Simulation summary

AgGaSi2As4 (space group I-4), temperature: 300, grain: 50 by Boltzmann equation in r2SCAN → Tr(κL)/3 at 300 K from DFT (r2SCAN) and the Boltzmann transport equation 10.35 W/(m·K), lattice thermal conductivity along the least conductive direction at 300 K (BTE, r2SCAN) 8.64 W/(m·K), ratio of κL in the most conductive direction to that in the least conductive at 300 K (Boltzmann transport, r²SCAN) 1.30, average frequency-normalised phonon linewidth at 300 K (Boltzmann transport, r2SCAN) 0.74 %, coherence fraction κC/(κP + κC) at 300 K from r2SCAN BTE calculations 0.73 %, direction-averaged κL (r2SCAN, 300 K, 50 nm grains) 3.4 W/(m·K)
DyLuO2S (space group P3m1, No. 156), temperature: 300 by Boltzmann equation in r2SCAN → Tr(κL)/3 at 300 K from DFT (r2SCAN) and the Boltzmann transport equation 14.69 W/(m·K), minimum over directions of the r2SCAN lattice thermal conductivity (LTC) at 300 K 11.1 W/(m·K), ratio of κL in the most conductive direction to that in the least conductive at 300 K (Boltzmann transport, r²SCAN) 1.49, average frequency-normalised phonon linewidth at 300 K (Boltzmann transport, r2SCAN) 1.10 %, coherence fraction κC/(κP + κC) at 300 K from r2SCAN BTE calculations 1.00 %
CsAgIn2Te4 (space group C2/c, No. 15), temperature: 300 by Boltzmann equation in r2SCAN → Tr(κL)/3 at 300 K from DFT (r2SCAN) and the Boltzmann transport equation 0.32 W/(m·K), lattice thermal conductivity along the least conductive direction at 300 K (BTE, r2SCAN) 0.22 W/(m·K), ratio of κL in the most conductive direction to that in the least conductive at 300 K (Boltzmann transport, r²SCAN) 1.83, mode-averaged phonon linewidth normalized by frequency at 300 K with the r2SCAN meta-GGA 4.2 %, proportion of the phonon thermal conductivity due to interband tunnelling at 300 K in r2SCAN 43 %
Zn5Ga12O2N14 (space group Imm2), temperature: 300, grain: 100 by Boltzmann equation in r2SCAN → Tr(κL)/3 at 300 K from DFT (r2SCAN) and the Boltzmann transport equation 35.34 W/(m·K), lattice thermal conductivity along the least conductive direction at 300 K (BTE, r2SCAN) 8.22 W/(m·K), ratio of κL in the most conductive direction to that in the least conductive at 300 K (Boltzmann transport, r²SCAN) 6.06, average frequency-normalised phonon linewidth at 300 K (Boltzmann transport, r2SCAN) 0.41 %, coherence fraction κC/(κP + κC) at 300 K from r2SCAN BTE calculations 0.78 %, r2SCAN-BTE mean phonon thermal conductivity κph at 300 K with 100 nm grains 12.50 W/(m·K)
Au3InO6 (space group C2/m, No. 12), temperature: 300 by Boltzmann equation in r2SCAN → Tr(κL)/3 at 300 K from DFT (r2SCAN) and the Boltzmann transport equation 5.08 W/(m·K), lattice thermal conductivity along the least conductive direction at 300 K (BTE, r2SCAN) 1.98 W/(m·K), ratio of κL in the most conductive direction to that in the least conductive at 300 K (Boltzmann transport, r²SCAN) 3.51, average frequency-normalised phonon linewidth at 300 K (Boltzmann transport, r2SCAN) 2.87 %, coherence fraction κC/(κP + κC) at 300 K from r2SCAN BTE calculations 6.19 %